Simulation summary

## BaBr2F in Cmce
r2SCAN+rVV10 results
unit cell volume: 878.7 Å³
number of formula units Z: 8

## Al2SeSCl2 in P-1
PET-OMAD-S+D3(BJ) (machine-learned potential) results
remark: doubtful: it relaxed to a cell whose proportions differ from the given one's by over 8%
unit cell volume: 275.4 Å³
number of atoms in the cell: 12

## TaVPd2Al2 in P-4m2
MACE-MPA-0 (machine-learned potential) results
unit cell volume: 105.9 Å³
number of atoms in the cell: 6
volume per atom: 17.66 Å³

## HfNi6Ga in P4/mmm
DFT-HSE06 results
unit cell volume (8 atoms): 94.75 Å³
volume per atom: 11.84 Å³

## ZrIrGe in Pnma
SevenNet-0 (machine-learned potential) results
unit cell volume (Z = 4): 205.5 Å³

## ordered Cs0.5Rb0.5H2N in Pm
r2SCAN+rVV10 results
unit cell volume: 127.2 Å³
number of atoms in the cell: 8

## HfZrMoTe6 in P3m1
BEEF-vdW results
unit cell volume (Z = 1): 268.9 Å³

## SnGe2SeTe2 in P3m1
MACE-MPA-0 (machine-learned potential) results
unit cell volume: 171.9 Å³
number of atoms in the cell: 6